{"compound": "ZrSnO4", "space_group": "Pmmm", "method": "r²SCAN", "net magnetic moment [μB/atom]": 0.00}
{"compound": "Ga2Mo4O9", "space_group": "P-3", "method": "r²SCAN+U", "density [g/cm³]": 6.59, "energy above competing phases [meV/atom]": 22}
{"compound": "Mg3Ga2S6", "space_group": "R3", "system": "hole carriers", "method": "HSE06 + SOC", "Seebeck coefficient at 900 K (doping 1e+18 per cm³) [μV/K]": 744, "Seebeck coefficient at 900 K (doping 1e+19 per cm³) [μV/K]": 546, "Seebeck coefficient at 900 K (doping 1e+20 per cm³) [μV/K]": 348, "Seebeck coefficient at 900 K (doping 1e+21 per cm³) [μV/K]": 147}
{"compound": "In2ZrI4Cl2", "space_group": "C2/m", "method": "r²SCAN+rVV10", "electron mass within layers [m_e]": 0.75, "electron density of states mass [m_e]": 1.2, "effective density of conduction states at 300 K [per cm³]": 3.1e+19, "distance to the next conduction band [eV]": 0.58, "hole mass [m_e]": 1.5, "hole mass within layers [m_e]": 1.6}
{"compound": "CuNi4InSe8", "space_group": "F-43m", "method": "r²SCAN", "volume [Å³/atom]": 19.9}
{"compound": "CaGe2F6", "space_group": "C2/c", "method": "r²SCAN", "hole mass (at 9° from [101]) [m_e]": 1.2, "hole mass (at 8° from [10−1]) [m_e]": 3.7, "hole mass (along b) [m_e]": 15}
{"compound": "ordered Ge0.125Si0.875", "space_group": "P-43m", "method": "r²SCAN", "bulk over shear modulus": 1.39, "longitudinal sound speed [km/s]": 8.20, "transverse sound speed [km/s]": 4.96, "mean sound speed [km/s]": 5.48, "Debye temperature [K]": 597, "minimum lattice thermal conductivity [W/(m K)]": 1.3}
{"compound": "AlBP2", "space_group": "R3m", "method": "r²SCAN", "lattice constant a [Å]": 3.526, "lattice constant c [Å]": 17.83, "density [g/cm³]": 2.589, "mean distance to the nearest neighbour [Å]": 2.083, "shortest distance from P to its first shell of neighbours [Å]": 1.972, "longest distance from P to its first shell of neighbours [Å]": 2.367}
{"compound": "Hf2ZrNi4Si4", "space_group": "Immm", "method": "PET-OMat-S (machine-learned potential)", "bulk modulus [GPa]": 170}
{"compound": "BaNiSi", "space_group": "Cmce", "method": "r²SCAN", "plasma frequency [eV]": 2.92, "rms Fermi velocity [×10⁵ m/s]": 3.18, "resistivity times mean free path [×10⁻¹⁶ Ω m²]": 19.5, "lowest plasma frequency [eV]": 1.74, "highest plasma frequency [eV]": 3.40, "resistivity times mean free path along best axis [×10⁻¹⁶ Ω m²]": 14.7}
{"compound": "LaCoNi", "space_group": "P-6m2", "method": "r²SCAN", "mean Bader basin volume (La) [Å³]": 21.9, "mean Bader basin volume (Co) [Å³]": 18.1, "mean Bader basin volume (Ni) [Å³]": 18.2}
{"compound": "RaAg2SiSe4 (010)", "space_group": "I222", "system": "film thickness 10.9 Å", "method": "HSE06", "calculated smallest direct gap [eV]": 2.059}
{"compound": "C10H10O3", "space_group": "P-1", "method": "r²SCAN+rVV10 shifted to the HSE06 gap", "refractive index at long wavelengths": 1.89, "electronic permittivity": 3.57, "refractive index at 589 nm": 2.03, "birefringence at long wavelengths": 0.773, "birefringence at 589 nm": 1.038, "onset of direct absorption at 1 per μm [eV]": 3.22}
{"compound": "Cu2CdSnSeS3", "space_group": "Cm", "method": "r²SCAN + SOC", "remark": "The undoped crystal's own electrons and holes change the coefficient by 10 μV/K or more up to 10¹⁸ per cm³ at 300 K, up to 10¹⁹ at 600 K and up to 10²⁰ at 900 K, and the second set's often at heavier doping and lower temperature too. Those values, of which some even have their sign reversed, hang on the gap, and on giving electrons and holes the same relaxation time. r2SCAN usually makes a gap too narrow. HSE06 gives these bands a gap of 0.97 eV", "undoped conductivity over relaxation time (third, 300 K) [×10¹⁸ per Ω m s]": 0.023, "undoped conductivity over relaxation time (third, 600 K) [×10¹⁸ per Ω m s]": 0.48, "undoped conductivity over relaxation time (third, 900 K) [×10¹⁸ per Ω m s]": 1.5}
{"compound": "ordered Cs0.4K0.6H", "space_group": "C2/m", "method": "r²SCAN+rVV10 shifted to the HSE06 gap", "onset of direct absorption at 1 per μm [eV]": 3.95, "calculated onset above band gap [eV]": 0.05, "onset of direct absorption at 10 per μm [eV]": 4.44, "direct absorption at 589 nm [per μm]": 0.00, "efficiency of an ideal solar cell 0.5 μm thick by direct absorption [%]": 0.1}
{"compound": "Ca2MgCo2", "space_group": "Immm", "method": "r²SCAN", "remark": "doubtful: it relaxed to a cell whose proportions differ from the given one's by over 8%", "net magnetic moment [μB/atom]": 0.52}
{"compound": "AuRu2O3F6", "space_group": "Cm", "system": "O(1s) photoemission peak", "method": "HSE06", "binding energy from the valence band top [eV]": 527.14}
{"compound": "C14H13Cl2NO3", "space_group": "P-1", "method": "r²SCAN+rVV10", "electrons per atom (filled shells, N 2p)": 3.2, "band centre from the valence band top (filled shells, N 2p) [eV]": -3.65, "electrons per atom (filled shells, Cl 3p)": 5.1, "band centre from the valence band top (filled shells, Cl 3p) [eV]": -3.71}
{"compound": "LiCoPd2Be14", "space_group": "P3m1", "method": "r²SCAN", "net magnetic moment [μB/atom]": 0.00}
{"compound": "Sc3CoSi3", "space_group": "C2/m", "method": "r²SCAN", "mean Bader charge (Sc) [e]": 1.50, "mean Bader charge (Co) [e]": -0.82, "mean Bader charge (Si) [e]": -1.23}
{"compound": "Ba3GeS4O", "space_group": "R3m", "method": "HSE06", "lattice constant a [Å]": 9.302, "lattice constant c [Å]": 10.38, "density [g/cm³]": 4.029, "mean distance to the nearest neighbour [Å]": 2.399, "expt.": "Ba3GeS4O (orthorhombic): density 4.438 g/cm³ (calculated from X-ray cell)"}
{"compound": "CaAg3Al", "space_group": "P63/mmc", "method": "r²SCAN", "states at the Fermi level per eV per atom of its element (Ca 3d)": 0.45, "states at the Fermi level per eV per atom of its element (Ag 4d)": 0.051, "states at the Fermi level per eV per atom of its element (Al 3p)": 0.61}
{"compound": "Re(0001)/HfSiO4(100) (zircon structure)", "method": "r²SCAN+rVV10", "spacing [Å]": 2.08}
{"compound": "La5CSe4", "space_group": "I4", "method": "r²SCAN+rVV10", "nearest neighbours (La–C) [Å]": 2.69, "nearest neighbours (La–Se) [Å]": 3.00}